crystal & space group & functional & result \\
\hline
3R-ScCuO2 & - & PBEsol & unit cell volume (hexagonal axes, Z = 3) 151.3 Å³ \\
NbNiGa & No. 216 & r2SCAN & cell volume V 186.1 Å³; number of formula units Z 4 \\
Cs2Pt4AuP2 & No. 65 & r2SCAN+rVV10 & volume of the conventional unit cell 423.7 Å³; number of atoms in the cell 18 \\
VNi6In & No. 123 & PET-OMat-S (machine-learned potential) & volume of the conventional unit cell 96.30 Å³; number of formula units Z 1 \\
hexagonal close-packed Tc & - & PBEsol & unit cell volume (2 atoms) 27.97 Å³; volume per atom 13.98 Å³ \\
Ta2W3Ti2 & No. 166 & r2SCAN & unit cell volume (hexagonal axes, Z = 3) 346.7 Å³ \\
Sr4O2I3Br & No. 8 & PBEsol & volume of the conventional unit cell 594.1 Å³; number of formula units Z 2 \\
Ti4Se6TeS & No. 1 & rVV10 & unit-cell volume 275.5 Å³; number of atoms in the cell 12 \\
MgCrO4 & No. 63 & r2SCAN & cell volume V (Z = 4) 289.4 Å³ \\
Ba2SnNbO6 & No. 123 & SevenNet-l3i5 (machine-learned potential) & unit cell volume (10 atoms) 146.9 Å³; volume per atom 14.69 Å³ \\
Au3Sb2 & No. 164 & r2SCAN & unit cell volume 113.7 Å³; number of atoms in the cell 5; volume per atom 22.74 Å³ \\
Ba4Au2AsP & No. 10 & r2SCAN+D3(BJ)-ATM & unit cell volume (8 atoms) 293.7 Å³ \\
CaMgNiH4 & No. 198 & r2SCAN & unit-cell volume 300.4 Å³; number of atoms in the cell 28; volume per atom 10.73 Å³ \\
KB4CN3 & No. 194 & r2SCAN & unit cell volume 241.7 Å³; number of atoms in the cell 18 \\
RbNa2InBr6 & No. 146 & r2SCAN+rVV10 & cell volume (hexagonal axes, 30 atoms) 959.1 Å³ \\
B7N4Sb3 & I-4m2 & PET-OMat-S (machine-learned potential) & conventional cell volume (28 atoms) 313.7 Å³; volume per atom 11.20 Å³ \\